Pd7Ge2Si2 in P3m1, #156
functional: r²SCAN+rVV10
density of states within about 0.4 eV of the Fermi level: 0.307 states/eV per atom

PuIn3 in P4/mmm, +2.4% biaxial strain in the (001) plane
functional: WC
remark: not the ground state
density of states within about 0.4 eV of the Fermi level: 2.032 states/eV per atom
largest spin moment on one atom: 5.114 μB

Ca2PdAu in Immm, #71
functional: r²SCAN+D3(BJ)
density of states within about 0.4 eV of the Fermi level: 0.431 states/eV per atom

CeRu2P2 in I4/mmm, #139
functional: r2SCAN meta-GGA
density of states within about 0.4 eV of the Fermi level: 0.927 states/eV per atom

Co4Pd3Ni3 in P3m1, Zn substituting for Pd (site 3 of 3), 11.1% Zn
functional: r2SCAN meta-GGA
density of states within about 0.4 eV of the Fermi level: 0.968 states/eV per atom
spin polarisation near the Fermi level: -68.91 %
largest spin moment on one atom: 2.095 μB

Hf5S2Se6Te2 in P3m1, #156, neutral O in an interstitial position, supercell size: 45 atoms
functional: BEEF-vdW
density of states within about 0.4 eV of the Fermi level: 0.204 states/eV per atom

V2Rh3Pt in Cmmm
functional: r2SCAN meta-GGA
density of states within about 0.4 eV of the Fermi level: 0.886 states/eV per atom

Ni8AgAu3 in P-6m2, #187, cell parameters taken from Ni8AgIn3
functional: GGA-PBEsol
density of states within about 0.4 eV of the Fermi level: 1.710 states/eV per atom
spin polarisation near the Fermi level: -52.03 %
largest spin moment on one atom: 0.497 μB

Hf4Zr3C2N5 in I4mm
functional: WC
density of states within about 0.4 eV of the Fermi level: 0.270 states/eV per atom

NbRhPtPd in I-4m2
functional: r2SCAN meta-GGA
density of states within about 0.4 eV of the Fermi level: 0.631 states/eV per atom

Ni4AuIn in F-43m, #216, neutral Ni antisite on the In site, supercell size: 24 atoms
functional: AM05
remark: not the ground state; doubtful
density of states within about 0.4 eV of the Fermi level: 1.266 states/eV per atom

Sc2RhGa8 in Cmmm
functional: r2SCAN meta-GGA
density of states within about 0.4 eV of the Fermi level: 0.306 states/eV per atom

tetragonal Pt3Al in P4/mbm, #127, Hf-on-Al substitution, 1 out of 8
functional: BLYP
density of states within about 0.4 eV of the Fermi level: 0.565 states/eV per atom

Mg4AlSn in P4/mmm, #123
functional: HSE06 hybrid DFT
density of states within about 0.4 eV of the Fermi level: 0.291 states/eV per atom

FeCo3S4 in I-42m, #121
functional: DFT-LDA
density of states within about 0.4 eV of the Fermi level: 0.765 states/eV per atom
largest spin moment on one atom: 0.000 μB

Cd7S5SeTe in R3m, #160, pressurized to 6 GPa
functional: r2SCAN meta-GGA
density of states within about 0.4 eV of the Fermi level: 0.086 states/eV per atom

Pd13Ni2 in P-1
functional: optPBE-vdW
density of states within about 0.4 eV of the Fermi level: 1.607 states/eV per atom
spin polarisation near the Fermi level: -29.77 %
largest spin moment on one atom: 0.939 μB

P in Pa-3, #205, pressurized to 4.5 GPa
functional: PBEsol+D3(BJ)
remark: doubtful
density of states within about 0.4 eV of the Fermi level: 0.330 states/eV per atom

ZrCo2Al in P4/mmm, #123, ordered P4/mmm structure with 67% unlike-atom pairs
functional: r2SCAN meta-GGA
density of states within about 0.4 eV of the Fermi level: 0.338 states/eV per atom
spin polarisation near the Fermi level: 58.42 %
largest spin moment on one atom: 0.891 μB

Ta3HfO8 in Pmmm
functional: HSE06 hybrid DFT
remark: doubtful: the cells may differ in a second way, such as a distortion that only some of them made, so their differences needn't come from the stated change
density of states within about 0.4 eV of the Fermi level: 0.623 states/eV per atom

RbMoTeO6 in P312, #149
functional: GGA-PBEsol
density of states within about 0.4 eV of the Fermi level: 0.170 states/eV per atom

Mn2CoPt2Ni11 in Pmmm, #47
functional: GGA-PBEsol
density of states within about 0.4 eV of the Fermi level: 1.424 states/eV per atom
spin polarisation near the Fermi level: -22.87 %
largest spin moment on one atom: 3.181 μB

Zr2TeSe3 in Cm, #8
functional: vdW-DF3-opt2
density of states within about 0.4 eV of the Fermi level: 0.342 states/eV per atom
energy of mixing from ZrTe2 and ZrSe2 in the C2/m structure: 50.32 meV/atom

1T-VS2 in P-3m1, Sb substituting for S, 1 in 18
functional: r²SCAN+D3(BJ)
density of states within about 0.4 eV of the Fermi level: 0.493 states/eV per atom
spin polarisation near the Fermi level: 46.66 %
largest spin moment on one atom: 1.348 μB

Ti3Mn3O in P31m, #157, (1,1) superlattice
functional: r2SCAN meta-GGA
density of states within about 0.4 eV of the Fermi level: 0.646 states/eV per atom
spin polarisation near the Fermi level: -5.11 %
largest spin moment on one atom: 3.371 μB

Sc5ZrP6 in C2/m
functional: HSE06 hybrid DFT
density of states within about 0.4 eV of the Fermi level: 0.148 states/eV per atom

HfTa5N6 in P-3m1, neutral N vacancy (site 1 of 3), 48-atom cell
functional: r2SCAN meta-GGA
density of states within about 0.4 eV of the Fermi level: 0.312 states/eV per atom

MgCdTe2 in P-3m1, #164
functional: r2SCAN meta-GGA
density of states within about 0.4 eV of the Fermi level: 0.121 states/eV per atom
shear modulus (Hill average): 12.41 GPa
Young's modulus (Hill average): 34.48 GPa
elastic constant C11: 76.61 GPa
elastic constant C12: 41.71 GPa
elastic constant C13: 33.50 GPa

Ti2V8GeSi5 in P1, #1, neutral Ti antisite on the vanadium site (site 4 of 4), supercell size: 32 atoms
functional: r²SCAN+SOC
density of states within about 0.4 eV of the Fermi level: 0.749 states/eV per atom

Mo2AuSe4 in Fd-3m, #227
functional: DFT-LDA
remark: not the ground state
density of states within about 0.4 eV of the Fermi level: 1.063 states/eV per atom
spin polarisation near the Fermi level: 11.14 %
largest spin moment on one atom: 0.407 μB

Ca3LaAu4 in Im-3m, #229, neutral Au-site vacancy, supercell size: 32 atoms
functional: WC
density of states within about 0.4 eV of the Fermi level: 0.687 states/eV per atom

Hf3Zr4TiN8 in Cm, #8, neutral Hf-site vacancy (site 3 of 3), supercell size: 48 atoms
functional: r2SCAN meta-GGA
density of states within about 0.4 eV of the Fermi level: 0.293 states/eV per atom